Computed values

Compound; Symmetry; Method; Remark; Result
tetragonal ordered LiIn0.5Ga0.5Te2; I-42m; HSE06; -; unit cell volume (16 atoms) 499.3 Å³
tetragonal Sn2AuAg; P4/mmm; GGA-PBEsol; -; "unit cell volume 84.11 Å³; number of atoms in the cell 4"
cubic NiBe6O8; Fm-3m; HSE06; -; "conventional cell volume 394.3 Å³; number of atoms in the cell 60"
trigonal Sr2H2O2ClBr; P3m1; SCAN; -; volume of the unit cell (Z = 1) 153.5 Å³
rhombohedral Bi2Ni2TiMg; R3m; GGA-PBE; -; cell volume (hexagonal axes, Z = 3) 356.2 Å³
FrCoFeO4; F-43m; r²SCAN+U; -; "unit cell volume 574.3 Å³; number of formula units Z 4"
orthorhombic AgRhSc3; Cmcm; r²SCAN; -; "cell volume 388.2 Å³; number of atoms in the cell 20"
trigonal Sc2H2IBr3; P3m1; r²SCAN+D3(BJ); -; "unit cell volume 162.9 Å³; number of atoms in the cell 8"
orthorhombic WTiN; Imma; HSE06; -; "cell volume V 141.5 Å³; number of formula units Z 4; volume per atom 11.79 Å³"
orthorhombic AlAgKF5; Pmmm; PET-MAD-S 1.6+D3(BJ) (machine-learned potential); -; "unit-cell volume 117.1 Å³; number of formula units Z 1"
trigonal tin dioxide (SnO2); P3121; PET-OMAD-S (machine-learned potential); -; unit cell volume (9 atoms) 148.3 Å³
trigonal Pb4C3Ge; P3m1; rVV10; -; "volume of the conventional unit cell 182.9 Å³; number of atoms in the cell 8"
Sr2TiO4; P21/c; r²SCAN; -; "conventional cell volume 433.4 Å³; number of formula units Z 4; volume per atom 15.48 Å³"
monoclinic Au2In3Sb2P3; Cm; MACE-MPA-0 (machine-learned potential); -; cell volume V (Z = 2) 447.1 Å³
monoclinic NiBi2BaO6; P21; r²SCAN+U; -; unit cell volume (20 atoms) 280.4 Å³
Ba3GeO; Pm-3m; SOGGA; -; unit cell volume (5 atoms) 147.5 Å³
Tl4HgTe3; I222; r²SCAN+rVV10; -; "unit-cell volume 1041 Å³; number of formula units Z 4"
Ni2MnIn; Fm-3m; rev-vdW-DF2; -; "conventional cell volume 217.4 Å³; number of atoms in the cell 16"
Janus PtSSe; P3m1; LDA; -; unit cell volume (3 atoms) 53.73 Å³
tetragonal Ni2SiAl; P4/mmm; LDA; -; unit cell volume (4 atoms) 43.26 Å³
orthorhombic osmium pentafluoride (OsF5); C2221; r²SCAN+rVV10; -; conventional cell volume (Z = 4) 312.2 Å³
Al2PBi; R-3m; GGA-PBEsol; -; "volume of the conventional unit cell (hexagonal axes) 245.7 Å³; number of formula units Z 3"
tetragonal NdKTe4; P4/nbm; r²SCAN+rVV10; -; "unit cell volume (Z = 2) 417.7 Å³; volume per atom 34.81 Å³"
tetragonal TiSr2O3F2; P4/nmm; SevenNet-l3i5 (machine-learned potential); -; "cell volume V 232.1 Å³; number of atoms in the cell 16"
MoNiSi; F-43m; GGA-PBEsol; -; "cell volume V 170.0 Å³; number of atoms in the cell 12"
Zr2TaNbO8F2; P2; GGA-PBEsol; -; "cell volume 184.3 Å³; number of atoms in the cell 14"
hexagonal silicon carbide (SiC); P-6m2; GGA-PBE; -; "cell volume 42.86 Å³; number of formula units Z 1"
cubic Pt7Zr; Fm-3m; HSE06; -; "volume of the unit cell (32 atoms) 501.5 Å³; volume per atom 15.67 Å³"
monoclinic Sc6C2NS3; C2/m; r²SCAN; -; "volume of the conventional unit cell 357.1 Å³; number of atoms in the cell 24; volume per atom 14.88 Å³"
rhombohedral TaAg3SeTe3; R3m; GGA-PBEsol; -; volume of the conventional unit cell (hexagonal axes, Z = 3) 612.1 Å³
orthorhombic BiNO2F6; Cmmm; HSE06+D3; -; cell volume (20 atoms) 294.8 Å³
rhombohedral potassium hexafluoroarsenate (KAsF6); R-3; CHGNet 0.3.0 (machine-learned potential); doubtful; "cell volume (hexagonal axes) 375.8 Å³; number of atoms in the cell 24"